First-principles data

compound, symmetry, system, method, remark, result
SrMgZn2In, Imm2, -, r2SCAN, -, color coordinate L* 82; CIELAB a* -4; CIE 1976 b* coordinate 3; C* 5
Cs3Ce3SnSe8, R-3m, 119Sn Mössbauer spectrum, r2SCAN+rVV10, -, Sn IS vs. CaSnO3 or SnO2 2.26 mm/s; nuclear quadrupole splitting of Sn 0.09 mm/s; EFG tensor eigenvalue V_zz for Sn -1.12 ×10²¹ V/m²; asymmetry parameter of the electric field gradient at Sn 0.00
C18H14Te, C2/c, -, r2SCAN+rVV10, -, "DOS effective mass m_d* of the conduction band 7.4 m_e; effective DOS N_c (T = 300 K) 5.1e+20 per cm³; energy separation between the two lowest conduction bands 0.00 eV; hole effective mass m_p* 3.1 m_e; m*_DOS,h 3.3 m_e; effective valence band density of states (300 K) 1.5e+20 per cm³"
Ag2HgGeSe2S2, C2, -, HSE06, -, computed band gap 0.93 eV
ordered InAs0.5P0.5, No. 115, "neodymium atom occupying an indium lattice site, growth conditions most conducive to defect formation", r2SCAN+rVV10 with HSE06 band edges, -, formation energy at the VBM for charge state 0 1.83 eV
Li2CoAgH6, P-3m1, -, r2SCAN, -, "DOS effective mass m_d* of the conduction band 1.3 m_e; effective DOS N_c (T = 300 K) 3.6e+19 per cm³; energy separation between the two lowest conduction bands 1.89 eV; hole effective mass m_p* 1.1 m_e; m*_DOS,h 1.7 m_e; effective valence band density of states (300 K) 5.8e+19 per cm³"
TiO2(112) (I41/amd) with a NbAs(001) overlayer, -, -, r2SCAN+rVV10 with HSE06 band edges, this method failed a lab check: a barrier's change between two metals on one substrate, E_F − E_v at the interface 3.41 eV
Bi2OSe2, Cmc21, -, r2SCAN+rVV10, -, specific isochoric heat capacity c_v at T = 298 K 0.199 kJ/(kg K)
LiFeI4, I-4, -, r2SCAN, -, K_0 7 GPa
"CaZn2As2(10-11)/KCuO2(010) interface, fit 2", -, -, r2SCAN+rVV10, -, work of interfacial separation 0.282 J/m2; minimum interfacial distance 1.99 Å; interfacial dipole 2.22 eV
CsCl-type YbMg, -, -, r2SCAN, -, V/N 28.7 Å³/atom
PtAu3H, P3m1, -, r2SCAN, -, heat of formation 0.04 eV/atom
(100)-oriented orthorhombic WP2 surface, -, WP2 termination above WP2, r2SCAN, -, outward relaxation of surface W atoms relative to the slab center -0.19 Å
VOF3, P21/c, H_{i} defect, HSE06, -, (+/0) level relative to the valence band maximum 3.39 eV; (+/0) level's depth below the conduction band minimum 2.00 eV
Ca4AuGe3, Pmm2, -, r2SCAN, -, plasma energy 2.37 eV; r.m.s. Fermi speed 3.04 ×10⁵ m/s; electrical resistivity times electron MFP 32.3 ×10⁻¹⁶ Ω m²; minimum plasma frequency 1.17 eV; ħω_p (max) 3.26 eV; ρ_0λ along the best axis 20.4 ×10⁻¹⁶ Ω m²
Pt5Se4, P21/c, -, r2SCAN, "metallic, and in good metals electrons carry most of the heat", PBEsol Wiedemann-Franz electronic thermal conductivity κ_el at 300 K 33 W m⁻¹ K⁻¹; B/G ratio 2.68; compressional wave velocity 4.12 km s⁻¹; v_t 2.06 km s⁻¹; average speed of sound 2.31 km s⁻¹; Debye characteristic temperature 258 K; glass limit of κ_lat 0.65 W m⁻¹ K⁻¹
(130)-oriented YIrZn surface, Cmcm, -, r2SCAN, -, γ_surf 1.26 J/m2
Fe3IBr7, P1, -, HSE06, -, computed minimum direct energy gap 1.77 eV; computed fundamental gap including spin–orbit effects 1.71 eV
C13H11ClF2N2O3, P-1, -, r2SCAN+rVV10 shifted to the HSE06 gap, -, energy at which direct absorption first reaches 1 per micrometre 3.58 eV; computed energy difference ΔE (absorption onset minus band gap) 0.01 eV; energy at which direct absorption first reaches 10 per micrometre 3.58 eV; absorption coefficient at 589 nm from direct transitions 0.00 per μm; ideal PCE at 0.5 μm absorber thickness (direct transitions only) 1.0 %
Zr3V2NbN6, P3m1, -, r2SCAN, -, density of electronic states g(E) within roughly 0.4 eV on either side of the Fermi level 0.577 states/eV per atom
CaMn3Al9, C2/m, -, r2SCAN, -, net magnetic moment μ 0.00 Bohr magnetons per atom
C26H38Cl2N2O4Ru2, P-1, -, r2SCAN+rVV10, -, "DOS effective mass m_d* of the conduction band 6.6 m_e; effective DOS N_c (T = 300 K) 4.2e+20 per cm³; energy separation between the two lowest conduction bands 0.04 eV; hole effective mass m_p* 49 m_e; m*_DOS,h 14 m_e; effective valence band density of states (300 K) 1.3e+21 per cm³"
BaNiAuSn2, P4/nmm, -, r2SCAN, -, imaginary part of the dielectric constant due to interband transitions at 0.5 eV 42; imaginary part of the dielectric constant due to interband transitions at 0.75 eV 39; imaginary part of the dielectric constant due to interband transitions at 1 eV 29; imaginary part of the dielectric constant due to interband transitions at 1.25 eV 22; imaginary part of the dielectric constant due to interband transitions at 1.5 eV 19; imaginary part of the dielectric constant due to interband transitions at 2 eV 12
OsOBrCl, Imm2, -, r2SCAN+rVV10, -, average Bader charge of Os 1.61 e; average Bader charge of O -0.93 e; average Bader charge of Br -0.25 e; average Bader charge of Cl -0.43 e